Computed values

Q: What does r2SCAN+rVV10, from the optical spectrum give for hexagonal Pt2GaSb (P-6m2, #187)?
A: The plasma frequency of the conduction electrons is 7.03 eV.

Q: What does r2SCAN give for tetragonal TiIrRhSn (I-4m2, #119) (remark: doubtful: differences from other cells or methods may come from unequal k-meshes, smearings or other settings)?
A: The min. optical phonon freq. at Γ (imag. as negative) is 113.4 cm^-1.

Q: What does r2SCAN give for rhombohedral Ca2LaMg2In2 (R-3m, #166)?
A: The magnetic moment per atom is 0.11 μ_B/atom.

Q: What does HSE06+D3(BJ) give for C10H24P2O4 (C2/m) (+1% uniaxial strain along [001])?
A: The effective mass of electrons is 1.83 m₀.